Task: estimate the HSE06 result for InGa₃Al₄P₈ (R3m, #160).
Answer: mean atomic volume 21.1 Å³/atom

Q: What does r2SCAN give for CaPdZn (C2/m)?
A: The magnitude of the Pd quadrupole coupling constant is 98.3 MHz, the max. NQR freq. (Pd) is 26.9 MHz, the Zn-site Vzz is -2.58 ×10²¹ V/m², the electric field gradient asymmetry η at the zinc nucleus is 0.85, the magnitude of the Zn quadrupole coupling constant is 7.60 MHz and the max. NQR freq. (Zn) is 2.06 MHz.

Q: What does r2SCAN+U give for Ni2GaO2(BO3) (Pbam)?
A: The phonon free energy Fph(50 K) is 85 meV atom⁻¹, the phonon free energy Fph(100 K) is 85 meV atom⁻¹, the phonon free energy Fph(200 K) is 79 meV atom⁻¹, the phonon free energy Fph(298 K) is 66 meV atom⁻¹, the phonon free energy Fph(600 K) is -5 meV atom⁻¹ and the phonon free energy Fph(1000 K) is -151 meV atom⁻¹.

Task: estimate the r2SCAN result for Sn₂SeS₃ (C2, #5).
Answer: average electronic part of the relative permittivity 5.311 and directionally averaged long-wavelength refractive index 2.305

Q: What does r2SCAN+rVV10 give for AgScTe₂ (P4̄2₁m, #113) (for T = 300 K)?
A: The lattice thermal conductivity (kL) is 1.2 W/m·K, the lattice thermal conductivity without isotope scattering is 1.2 W/m·K, the lattice thermal conductivity κL for 100 nm grains is 0.92 W/m·K, the phononic thermal diffusivity is 0.81 mm²/s, the CV per unit volume is 1.52 MJ/(m³ K) and the heat-capacity-weighted anharmonic linewidth-to-frequency ratio in percent is 3.8.

Q: What does r2SCAN+rVV10 give for C₇H₆ClNS (P1̄, #2)?
A: The mean net atomic charge of C from Bader analysis is 0.05 e, the mean net atomic charge of H from Bader analysis is 0.21 e, the mean net atomic charge of N from Bader analysis is -1.29 e, the mean net atomic charge of S from Bader analysis is -0.07 e and the mean net atomic charge of Cl from Bader analysis is -0.26 e.

Task: estimate the HSE06 + spin-orbit coupling result for the GaAs₁₋ₓSbₓ (x = 0.75)/GaAs heterojunction on a (110) In₀.₃₁₂₅Ga₀.₆₈₇₅As substrate.
Answer: conduction band offset of GaAs with respect to GaAs₀.₂₅Sb₀.₇₅ -0.378 eV, valence band offset of GaAs₀.₂₅Sb₀.₇₅ with respect to GaAs 0.750 eV, computed bandgap of GaAs₀.₂₅Sb₀.₇₅ 0.480 eV and computed bandgap of GaAs 0.852 eV

Q: What does HSE06 + spin-orbit coupling give for Cu₂MgSiTe₃S (Cm, #8)?
A: The Seebeck coefficient α (undoped, direction of maximum σ, T = 900 K) is -87 μV K⁻¹, the intrinsic Seebeck coefficient along the second most conductive axis at 900 K is -195 μV K⁻¹ and the thermoelectric power of the undoped crystal along its least conducting principal axis at 900 K is -354 μV K⁻¹.

Q: What does r2SCAN give for BaBiO(BO3) (C2/m)?
A: The electron DOS effective mass is 0.91 m_0, the effective density of states at the conduction band edge at 300 K is 2.2e+19 cm⁻³, the spacing of the two lowest CBs is 1.17 eV, the valence-band hole effective mass is 4.8 m_0, the effective hole mass for density of states calculations is 9.9 m_0 and the 300 K effective density of valence-band states NV is 7.8e+20 cm⁻³.

Q: What does r2SCAN give for MgTi3N4 (I4/mmm)?
A: The net spin moment is 0.00 Bohr magnetons per atom.

Task: estimate the r2SCAN result for monoclinic double perovskite Sr₂HoSbO₆ (for T = 300 K).
Answer: ω at 50% κph accumulation (100 nm grains) 71 1/cm and ω at 90% κph accumulation (100 nm grains) 212 1/cm

Task: estimate the r2SCAN result for Sc₂CSb (P6₃/mmc, #194).
Answer: occupation n_3d per Sc atom 1.8, occupation n_2p per C atom 3.5, normalized first moment of the occupied C 2p projected density of states about EF -2.24 eV, occupation n_5s per Sb atom 1.7, normalized first moment of the occupied Sb 5s projected density of states about EF -9.68 eV and occupation n_5p per Sb atom 3.6

Task: estimate the r2SCAN result for YHf₃N₄ (P6₃/mmc, #194).
Answer: average on-site harmonic force constant for yttrium 227 N/m, average on-site harmonic force constant for hafnium 221 N/m and average on-site harmonic force constant for nitrogen 194 N/m

Q: What does Meep, on r2SCAN+rVV10 with the gap of HSE06 give for Mg₂Ga₂S₅ (P3̄m1, #164)?
A: The wire-grid ER (193 nm) is 32.2 dB and the wire-grid pass-axis transmission (193 nm) is 23 %.

Task: estimate the r2SCAN+rVV10 result for a Hf(101̄1) (P6₃/mmc)/SrHfO₃(001) (Pnma) junction.
Answer: smallest cross-interface atomic separation 2.12 Å and interface dipole (ID) 1.67 eV

Q: What does r2SCAN+U give for CuCoF₆ (P1̄, #2)?
A: The mean atomic volume is 11.5 Å³/atom.

Q: What does r2SCAN+rVV10 shifted to the HSE06 gap give for InTe (R3m)?
A: The long-wavelength index of refraction is 2.99, the high-frequency relative permittivity is 8.97, the RI at 589 nm is 3.48, the long-wavelength birefringence is 0.129, the Δn(589 nm) is 0.079 and the photon energy hν at the 1 per micron onset of direct absorption is 1.27 eV.

Task: estimate the r2SCAN+rVV10 result for ZrWO₅ (P1̄, #2).
Answer: mean atomic volume 12.2 Å³/atom

Q: What does r2SCAN+rVV10 give for Li₂MgSiSe₄ (I4̄2m, #121)?
A: The ΔEf is -1.11 eV per atom.

Q: What does r2SCAN+rVV10 with HSE06 band edges give for chlorine incorporated on the oxygen sublattice in Ta₆O₁₃(TeO₃)₂ (P6₃/m, #176) (lattice site 12i, frac. coords [0.06, 0.63, 0.56])?
A: The ZPL position for hole capture by a center of charge -1 is 2.80 eV, the Franck–Condon shift for hole capture at charge -1 is 1.25 eV, the mean phonon energy ħω for hole capture at q = -1 is 50 meV, the PL peak position for radiative hole capture by the -1 charge state is 1.55 eV and the photoluminescence linewidth at 300 K for recombination of a valence-band hole with the defect in charge state -1 is 0.68 eV.

Q: What does r2SCAN give for LaAuO3 (C2/m)?
A: The B0 is 118 GPa.

Task: estimate the r2SCAN result for Sr₂Ag₃Sn₅ (Ibam, #72).
Answer: occupation n_4d per Ag atom 9.8, normalized first moment of the occupied Ag 4d projected density of states about EF -5.29 eV, occupation n_5s per Sn atom 1.6, normalized first moment of the occupied Sn 5s projected density of states about EF -7.40 eV, occupation n_5p per Sn atom 3.1 and normalized first moment of the occupied Sn 5p projected density of states about EF -2.85 eV

Task: estimate the HISS result for the (100) surface of V5GaAl2 (I4/mmm) (3.7 Å film).
Answer: computed energy band gap 0.00 eV

Q: What does HISS give for Mn7S3Te4 (Imm2) (on the lattice of Zn7S3Te4)?
A: The net spin moment is 2.50 Bohr magnetons per atom.